First-principles data

SnGe3O8 (space group Immm) was studied in r2SCAN, where its mean static permittivity equals 14.0, its mean polar phonon equals 78 meV and its mean phonon equals 54 meV. La₂Au₃Zn (space group Pmm2) was studied in MACE-MPA-0 (machine-learned potential), where its lowest optical phonon at the zone centre (negative if imaginary) equals 43.42 cm⁻¹. SrCuMg₃₀O₃₂ (space group P4/mmm) was studied in r2SCAN+U, where its net moment equals 0.00 μB per atom. TlCuPSe₃ (space group P2₁/c) was studied in r2SCAN, where its field gradient Vzz (Tl) equals -6.10 ×10²¹ V/m², its field gradient's asymmetry (Tl) equals 0.93, its field gradient Vzz (Cu) equals 8.81 ×10²¹ V/m², its field gradient's asymmetry (Cu) equals 0.09, its quadrupole coupling size (Cu) equals 46.9 MHz and its highest NQR line (Cu) equals 23.5 MHz.